Calculated properties

[r2SCAN] ScP0.5V0.5O4 [I41/amd], statistically disordered mixed crystal: formation energy from the elements = -3.15 eV atom⁻¹
[r2SCAN] 9R-BaRuO3, -2% biaxial strain in the (0001) plane: strain component in the direction normal to (0001) = 1.182 %
[r2SCAN] Ba6Pd2Ag [P-31m]: formation energy from the elements = -0.35 eV atom⁻¹
[HSE06] β-SnF2 [P212121]: calculated minimum direct energy gap = 4.91 eV, calculated band gap in the presence of spin-orbit coupling = 4.19 eV, calculated smallest same-k valence-to-conduction gap with SOC = 4.84 eV